Zn₄SSe₃ (P4̄m2, No. 115) | PET-OMAD-S (machine-learned potential) | shear modulus (Hill average) 29.66 GPa | Young's modulus (Hill average) 77.27 GPa | elastic constant C11 112.9 GPa | elastic constant C12 29.53 GPa | elastic constant C13 53.01 GPa | elastic constant C33 89.68 GPa
GeSi7 (P-4m2) | PBEsol | shear modulus (Hill average) 60.55 GPa | Young's modulus (Hill average) 148.6 GPa | elastic constant C11 179.3 GPa | elastic constant C12 33.07 GPa | elastic constant C13 60.03 GPa
TiPdNiAl (P6̄m2, No. 187) | PET-OMat-S (machine-learned potential) | shear modulus (Hill average) 50.08 GPa | Young's modulus (Hill average) 135.0 GPa | elastic constant C11 231.5 GPa | elastic constant C12 114.2 GPa | elastic constant C13 97.48 GPa | elastic constant C33 253.6 GPa
ScMoC2 (P63/mmc) | PET-MAD-S 1.6 (machine-learned potential) | shear modulus (Hill average) 146.8 GPa | Young's modulus (Hill average) 367.2 GPa | elastic constant C11 437.8 GPa | elastic constant C12 168.3 GPa | elastic constant C13 145.9 GPa | elastic constant C33 415.2 GPa
Mg₂Cd₂HgTe₅ (R3m, No. 160) | PET-OMAD-S (machine-learned potential) | shear modulus (Hill average) 10.64 GPa | Young's modulus (Hill average) 29.19 GPa | elastic constant C11 56.52 GPa | elastic constant C12 30.90 GPa | elastic constant C13 27.37 GPa | elastic constant C33 58.16 GPa
MgHgZn₂S₄ (I4̄2m, No. 121) | PET-OMat-S+D3(BJ) (machine-learned potential) | shear modulus (Hill average) 22.82 GPa | Young's modulus (Hill average) 61.39 GPa | elastic constant C11 81.65 GPa | elastic constant C12 56.15 GPa | elastic constant C13 57.59 GPa | elastic constant C33 89.39 GPa
Ca2Li2STeF2 (P4mm) | rev-vdW-DF2 | shear modulus (Hill average) 28.79 GPa | Young's modulus (Hill average) 72.70 GPa | elastic constant C11 110.2 GPa | elastic constant C12 17.09 GPa | elastic constant C13 31.39 GPa
MgLaPt₄Al₂ (R3̄m, No. 166) | PET-OMAD-S (machine-learned potential) | shear modulus (Hill average) 37.93 GPa | Young's modulus (Hill average) 103.3 GPa | elastic constant C11 205.8 GPa | elastic constant C12 121.8 GPa | elastic constant C13 81.73 GPa | elastic constant C33 160.0 GPa
Ag4Sn (R-3m) | MACE-MPA-0 (machine-learned potential) | shear modulus (Hill average) 14.26 GPa | Young's modulus (Hill average) 39.74 GPa | elastic constant C11 85.56 GPa | elastic constant C12 55.75 GPa | elastic constant C13 46.52 GPa | elastic constant C33 89.91 GPa
CaRhFeP2 (I-4m2) | MACE-MPA-0 (machine-learned potential) | shear modulus (Hill average) 56.89 GPa | Young's modulus (Hill average) 134.8 GPa | elastic constant C11 210.1 GPa | elastic constant C12 49.97 GPa | elastic constant C13 38.62 GPa | elastic constant C33 67.24 GPa
BiAsTe3 (Cm) | PET-OMat-S+D3(BJ) (machine-learned potential) | shear modulus (Hill average) 15.09 GPa | Young's modulus (Hill average) 39.14 GPa | Poisson's ratio (Hill average) 0.297
YSc2InN4 (P4/mmm) | MACE-MPA-0 (machine-learned potential) | shear modulus (Hill average) 134.7 GPa | Young's modulus (Hill average) 323.1 GPa | elastic constant C11 340.9 GPa | elastic constant C12 93.03 GPa | elastic constant C13 97.14 GPa | elastic constant C33 354.8 GPa